Computed values

ZrNb2P [Cmcm] | DFT (r2SCAN) | zz component of the Zr electric-field-gradient tensor in its principal axis system -4.15 ×10²¹ V/m² | EFG asymmetry parameter η at the Zr site 0.91 | unsigned quadrupole coupling constant (QCC) of Zr 17.7 MHz | highest pure quadrupole resonance frequency of zirconium 4.75 MHz | zz component of the Nb electric-field-gradient tensor in its principal axis system 4.30 ×10²¹ V/m² | EFG asymmetry parameter η at the Nb site 0.94
Al2Zn2Sc [I4/mmm] | DFT (r2SCAN) | zz component of the Sc electric-field-gradient tensor in its principal axis system 2.04 ×10²¹ V/m² | EFG asymmetry parameter η at the Sc site 0.00 | unsigned quadrupole coupling constant (QCC) of Sc 10.8 MHz | highest pure quadrupole resonance frequency of scandium 2.32 MHz | zz component of the Zn electric-field-gradient tensor in its principal axis system -2.38 ×10²¹ V/m² | EFG asymmetry parameter η at the Zn site 0.00